{"formula": "alpha-Zn2V2O7", "xc": "r²SCAN0", "unit-cell volume (44 atoms) [Å³]": 572.4, "volume per atom [Å³]": 13.01}
{"formula": "Cu15Be", "sg": "#229", "xc": "r2SCAN", "unit-cell volume (32 atoms) [Å³]": 360.3}
{"formula": "Na2HgSnS2Te2", "sg": "#42", "xc": "r2SCAN", "unit-cell volume [Å³]": 1037, "number of atoms in the cell": 32, "volume per atom [Å³]": 32.39}
{"formula": "ReNi4", "sg": "#87", "xc": "HSE06", "unit-cell volume (Z = 2) [Å³]": 110.7, "volume per atom [Å³]": 11.07}
{"formula": "SrCaAu2In2", "sg": "#12", "xc": "r2SCAN", "unit-cell volume [Å³]": 308.5, "number of atoms in the cell": 12, "volume per atom [Å³]": 25.70}
{"formula": "Ta2NbPC2", "sg": "#6", "xc": "WC", "unit-cell volume [Å³]": 82.35, "number of formula units Z": 1, "volume per atom [Å³]": 13.72}
{"formula": "β-InSe", "xc": "PBE+D3(BJ)", "unit-cell volume (Z = 4) [Å³]": 233.9}
{"formula": "Co17Ni12", "sg": "I-43m", "xc": "r2SCAN", "unit-cell volume (Z = 2) [Å³]": 628.1, "volume per atom [Å³]": 10.83}
{"formula": "NaTbO2", "sg": "#141", "xc": "r2SCAN", "unit-cell volume (16 atoms) [Å³]": 219.4}
{"formula": "Ti4TaC5", "sg": "I4/m", "xc": "HSE06", "unit-cell volume (Z = 2) [Å³]": 203.9, "volume per atom [Å³]": 10.20}
{"formula": "CuZn2Mn3O8", "sg": "#12", "xc": "r2SCAN", "unit-cell volume (Z = 2) [Å³]": 292.3}
{"formula": "HfPbCSn", "sg": "#156", "xc": "SevenNet-0 (machine-learned potential)", "unit-cell volume (8 atoms) [Å³]": 180.3}
{"formula": "LaTaO4", "sg": "#31", "xc": "PBE", "unit-cell volume (12 atoms) [Å³]": 294.8}
{"formula": "BaFe12O19", "sg": "#186", "xc": "HSE06", "unit-cell volume [Å³]": 698.2, "number of atoms in the cell": 64}
{"formula": "V2MoRu", "sg": "#225", "xc": "PBEsol", "unit-cell volume (Z = 4) [Å³]": 216.2}
{"formula": "α-CdCrO4", "xc": "r²SCAN+rVV10", "unit-cell volume [Å³]": 336.0, "number of atoms in the cell": 24}
{"formula": "B4 MgSe", "xc": "PBEsol+D3(BJ)+SOC", "unit-cell volume [Å³]": 101.2, "number of atoms in the cell": 4}
{"formula": "SiB2O5", "sg": "#82", "xc": "PBE", "unit-cell volume [Å³]": 810.9, "number of atoms in the cell": 32}
{"formula": "NaNi2AtO6", "sg": "#146", "xc": "r²SCAN+U", "unit-cell volume (hexagonal axes, Z = 3) [Å³]": 349.5}
{"formula": "Rh3SnSi2", "sg": "#63", "xc": "r2SCAN", "unit-cell volume (Z = 4) [Å³]": 377.5, "volume per atom [Å³]": 15.73}
{"formula": "RbAuBr3", "sg": "C2/m", "xc": "r²SCAN+rVV10", "unit-cell volume (20 atoms) [Å³]": 648.4}
{"formula": "SrTiPt2In", "sg": "I-4m2", "xc": "PBEsol", "unit-cell volume (10 atoms) [Å³]": 211.7}
{"formula": "Fe3Pt2Ni2", "sg": "#2", "xc": "EAM (force field)", "unit-cell volume [Å³]": 82.49, "number of formula units Z": 1, "volume per atom [Å³]": 11.78}
{"formula": "KEuGeS4", "sg": "#4", "xc": "BLYP", "unit-cell volume (Z = 2) [Å³]": 413.8, "volume per atom [Å³]": 29.56}